Computed values

DFT (PBEsol) gives C1 N1 Re1 Zr2 [#129] a total magnetic moment of 0.00 μB per formula unit.
DFT (r2SCAN) predicts that Fe2 Ni1 O6 Ta1 [#1] has a total magnetic moment of 7.0 μB per formula unit.
DFT (r2SCAN) gives Cu2 S2 Sr1 [#164] a total magnetic moment of 0.00 μB per formula unit.
DFT (r2SCAN) gives Lu1 Pt1 [#62] a total magnetic moment of 0.00 μB per formula unit.